First-principles data

Q: What does r2SCAN+U give for ZnMo₂O₄ (space group #74)?
A: The cell volume (Z = 8) is 677.6 Å³ and the volume per atom is 12.10 Å³.

Q: What does r2SCAN give for Sc₃Co₂Sn₇ (space group #65)?
A: The cell volume (24 atoms) is 521.0 Å³.

Q: What does MACE-MPA-0 (machine-learned potential) give for ZrRuSi (space group #189)?
A: The cell volume is 145.4 Å³, the number of formula units Z is 3 and the volume per atom is 16.16 Å³.

Task: estimate the SevenNet-0 (machine-learned potential) result for Ba2TiRuO6 (space group Fm-3m).
Answer: cell volume 529.6 Å³, number of formula units Z 4 and volume per atom 13.24 Å³

Task: estimate the HSE06 result for CaAgPb₂ (space group #129).
Answer: cell volume (Z = 2) 215.7 Å³

Task: estimate the LDA result for Sc₂Ge₂SeS₄ (space group #156).
Answer: cell volume (Z = 1) 178.1 Å³

Task: estimate the PET-OMat-S (machine-learned potential) result for TiWNi₂Si₂ (space group #11).
Answer: cell volume 155.1 Å³ and number of formula units Z 2

Q: What does PBEsol give for Au2HgSiSTe3 (space group Cm)?
A: The cell volume (16 atoms) is 440.3 Å³.

Task: estimate the r2SCAN result for Ba₄ZrO₆ (space group #167).
Answer: cell volume (hexagonal axes) 1214 Å³, number of formula units Z 6 and volume per atom 18.39 Å³

Q: What does MACE-MPA-0 (machine-learned potential) give for GaAl₃Te₄ (space group #121)?
A: The cell volume is 445.5 Å³, the number of formula units Z is 2 and the volume per atom is 27.84 Å³.

Task: estimate the r2SCAN result for RbMnOsO₆ (space group #149).
Answer: cell volume (9 atoms) 139.1 Å³ and volume per atom 15.46 Å³

Q: What does SevenNet-l3i5 (machine-learned potential) give for ordered SrHf₀.₅Zr₀.₅O₃ (space group #225)?
A: The cell volume is 579.6 Å³ and the number of atoms in the cell is 40.

Task: estimate the r2SCAN+rVV10 result for Ni2ZrAl (space group Fm-3m).
Answer: cell volume (16 atoms) 223.4 Å³

Task: estimate the GFN1-xTB (tight binding) result for In3GaN4 (space group P3m1).
Answer: cell volume 129.0 Å³, number of formula units Z 1 and volume per atom 16.13 Å³

Task: estimate the r2SCAN result for BaAg₂SiS₃Se (space group #35).
Answer: cell volume 764.0 Å³, number of atoms in the cell 32 and volume per atom 23.87 Å³

Q: What does PBEsol give for Cu₂AlS₃ (space group #8)?
A: The cell volume is 212.7 Å³ and the number of formula units Z is 2.

Q: What does r2SCAN give for Hf₂TaPdSi₄ (space group #25)?
A: The cell volume is 129.0 Å³ and the number of atoms in the cell is 8.

Task: estimate the MACE-MPA-0 (machine-learned potential) result for NiCuSn4 (space group P4/mmm).
Answer: cell volume 132.9 Å³ and number of formula units Z 1

Q: What does rigid-ion Morse (force field) give for Zr₂TiGeO₈ (space group #47)?
A: The cell volume is 137.9 Å³ and the number of formula units Z is 1.

Task: estimate the PBEsol result for ordered In₀.₅Al₀.₅P₀.₅As₀.₅ (space group #25).
Answer: cell volume (4 atoms) 96.08 Å³

Q: What does r2SCAN give for Na₂MnIr₂S₆ (space group #12)?
A: The cell volume (Z = 2) is 423.5 Å³ and the volume per atom is 19.25 Å³.

Q: What does r2SCAN give for CdZnGeO4 (space group Pmma)?
A: The cell volume (Z = 2) is 163.3 Å³ and the volume per atom is 11.67 Å³.

Q: What does HISS give for cubic perovskite SrRuO₃?
A: The cell volume (5 atoms) is 59.27 Å³.

Task: estimate the PBEsol result for BaAgP (space group #187).
Answer: cell volume (Z = 1) 75.58 Å³

Task: estimate the PBEsol result for PdGe₃ (space group #59).
Answer: cell volume (8 atoms) 137.6 Å³

Q: What does HSEsol give for YThAu2AlSn (space group P-4m2)?
A: The cell volume is 148.9 Å³ and the number of formula units Z is 1.

Task: estimate the r2SCAN result for Hf₅N₄ (space group #12).
Answer: cell volume 230.8 Å³ and number of formula units Z 2

Task: estimate the PET-OMat-S (machine-learned potential) result for IrPd₃ (space group #221).
Answer: cell volume (4 atoms) 59.92 Å³

Q: What does r2SCAN-L give for Pb₃HgSnS₅ (space group #160)?
A: The cell volume (hexagonal axes, Z = 3) is 755.8 Å³.

Q: What does r2SCAN give for GeMo₂N₄ (space group #43)?
A: The cell volume (168 atoms) is 1811 Å³.

Q: What does PBEsol give for NiAsO₄ (space group #109)?
A: The cell volume (24 atoms) is 221.7 Å³ and the volume per atom is 9.239 Å³.

Task: estimate the r2SCAN-L result for GaSe (space group #216).
Answer: cell volume (8 atoms) 229.8 Å³ and volume per atom 28.73 Å³